| Formula | Space group | Functional | Result |
|---|---|---|---|
| SrMg2Ga2N4 | P4/m, tetragonal | r²SCAN | conventional cell volume (18 atoms) 230.4 Å³ |
| SrCaF4 | I41/amd | HISS | unit cell volume 355.4 Å³; number of formula units Z 4; volume per atom 14.81 Å³ |
| cubic lead titanate | Pm-3m, cubic | GGA-PBEsol | unit cell volume 60.29 Å³; number of formula units Z 1; volume per atom 12.06 Å³ |
| TiNbAs | Pnma | r²SCAN | volume of the conventional unit cell (Z = 4) 200.2 Å³ |